DFT results

crystal & symmetry & method & remark & result \\
\hline
Cs$_3$F$_2$I & P$\bar{3}$m1 & HSE06 hybrid DFT & - & unit-cell volume 215.8 Å³; number of formula units Z 1 \\
TiPtFeAl & I-4m2 & PET-OMat-S (machine-learned potential) & - & unit cell volume (8 atoms) 111.5 Å³ \\
Fe$_5$Pt$_6$Co & Cmmm & r2SCAN meta-GGA & - & unit cell volume 332.6 Å³; number of formula units Z 2 \\
MnZnF$_4$ & Pnc2 & r2SCAN+rVV10 & not the ground state & volume of the conventional unit cell 142.8 Å³; number of formula units Z 2 \\
NbSn$_2$S$_3$Se$_3$ & P3m1 & PBE+D3(BJ) & - & conventional cell volume 200.5 Å³; number of formula units Z 1 \\
In4AsN2P & Cm & PET-MAD-S 1.6 (machine-learned potential) & - & cell volume (Z = 2) 331.7 Å³ \\
Ir$_3$Co$_2$ & Cmmm & GGA-PBEsol & - & conventional cell volume 126.9 Å³; number of formula units Z 2 \\
VRuNiAu & Pmmm & PET-OMat-S (machine-learned potential) & - & unit cell volume (Z = 1) 54.84 Å³ \\
Ga$_2$Al$_2$AsSb$_3$ & Cm & vdW-DF-cx & - & unit cell volume 449.4 Å³; number of atoms in the cell 16 \\
WB5 & P-6m2 & GGA-PBE & - & unit cell volume 149.2 Å³; number of atoms in the cell 18 \\
BaPbZr$_2$O$_6$ & Amm2 & MACE-MPA-0 (machine-learned potential) & - & volume of the conventional unit cell 306.8 Å³; number of formula units Z 2 \\
La$_2$GeI$_2$ & R$\bar{3}$m & r2SCAN+rVV10 & - & conventional cell volume (hexagonal axes) 562.2 Å³; number of formula units Z 3 \\
La$_2$CoNiGa & Imm2 & r2SCAN meta-GGA & - & conventional cell volume 208.1 Å³; number of formula units Z 2 \\
LaNi$_2$Ge & R$\bar{3}$m & rev-vdW-DF2 & - & volume of the conventional unit cell (hexagonal axes, Z = 3) 215.9 Å³ \\
Al$_3$GaAsSb$_3$ & Pmm2 & HSE06 hybrid DFT & - & conventional cell volume 220.9 Å³; number of formula units Z 1 \\
NiPtTe$_{10}$ & C2/m & SevenNet-l3i5 (machine-learned potential) & - & conventional cell volume 713.3 Å³; number of atoms in the cell 24 \\
ThZr$_2$S$_6$ & P31m & r2SCAN+rVV10 & - & cell volume (9 atoms) 224.5 Å³; volume per atom 24.94 Å³ \\
MgGa$_2$GeN$_4$ & I$\bar{4}$2m & r2SCAN meta-GGA & - & volume of the conventional unit cell 185.0 Å³; number of formula units Z 2; volume per atom 11.56 Å³ \\
Sc2Ge2Se5 & P-3m1 & r2SCAN+rVV10 & - & cell volume V 210.0 Å³; number of atoms in the cell 9 \\
Ag3Sn & P63/mmc & r2SCAN+rVV10 & - & volume of the unit cell (Z = 2) 147.8 Å³ \\
TiPtGe & P-6m2 & r2SCAN meta-GGA & - & cell volume V (3 atoms) 46.03 Å³ \\
Cu$_2$TlGaSe$_4$ & I$\bar{4}$2m & N12 & - & conventional cell volume (16 atoms) 376.1 Å³ \\
TaPd2 & Immm & GGA-PBEsol & - & cell volume 91.60 Å³; number of formula units Z 2 \\
TlCeMgS$_3$ & Pnma & r2SCAN+rVV10 & - & cell volume V 592.1 Å³; number of atoms in the cell 24; volume per atom 24.67 Å³ \\
IrPt$_5$Zn$_6$ & P2/m & r2SCAN meta-GGA & - & volume of the conventional unit cell 168.6 Å³; number of atoms in the cell 12 \\
Ga2NP & P-4m2 & MACE-MPA-0 (machine-learned potential) & - & unit cell volume (Z = 1) 64.38 Å³; volume per atom 16.10 Å³ \\
Ca$_2$HfZrO$_6$ & C2/m & optB88-vdW & - & cell volume 253.9 Å³; number of formula units Z 2 \\
TiSi2N4 & P-3m1 & r2SCAN meta-GGA & - & conventional cell volume (7 atoms) 73.01 Å³ \\
pyrite-type MgO$_2$ & - & MACE-MPA-0 (machine-learned potential) & - & cell volume 118.5 Å³; number of atoms in the cell 12 \\
Y$_2$Sc$_3$N$_5$ & C2/m & LC-ωPBE & - & volume of the conventional unit cell (Z = 2) 251.5 Å³ \\
Cs$_2$SnCl$_4$ & I4/mmm & HSEsol & - & volume of the conventional unit cell 519.1 Å³; number of formula units Z 2 \\
Sr(SCN)$_2$ & C2/m & r2SCAN+rVV10 & - & unit-cell volume 271.3 Å³; number of atoms in the cell 14 \\